At the r²SCAN0 level, rhombohedral Cd2Hg2ZnSe5 [R3m] (-1.2% (10-10) biaxial strain) shows a computed E_gap of 1.4 eV.

At the DFT (r2SCAN) level, tetragonal Ni2RhZnN [P4/mmm] shows a computed E_gap of 0.0 eV.

According to hybrid DFT (HSE06), monoclinic Ge3SbSe6 [P21/m] has a computed E_gap of 0.0 eV.

At the hybrid DFT (HSE06) level, orthorhombic In3AlSbAs3 [Pmm2] (in the In3AlSbP3 lattice) shows a computed E_gap of 1.1 eV.

At the hybrid DFT (HSE06) level, Mo5RuCuAl [Pmm2] shows a computed E_gap of 0.0 eV.

At the hybrid DFT (HSE06) level, the (11-20) surface plane of rhombohedral Hf3ZrCN2 [R3m] (4.8 Å thick) shows a computed E_gap of 0.0 eV.

According to hybrid DFT (HSE06), Tl2GaCrCl6 [P-1] has a computed E_gap of 1.9 eV.

According to HISS, tetragonal SrCa4Ag5 [P4/mmm] (-0.5% (001) biaxial strain) has a computed E_gap of 0.0 eV.

According to hybrid DFT (HSE06), rhombohedral Pb5Ge2S5Se2 [R3m] (in the Pb5Sn2S5Se2 lattice) has a computed E_gap of 1.0 eV.

According to hybrid DFT (HSE06), Rb2ZnSnSe4 [I-42m] has a computed E_gap of 2.8 eV.

According to hybrid DFT (HSE06), monoclinic Sr6Ca2Mn3Fe5O24 [P2] has a computed E_gap of 0.0 eV.

At the hybrid DFT (HSE06) level, C12H13CdNO6S2 [P21] shows a computed E_gap of 5.0 eV.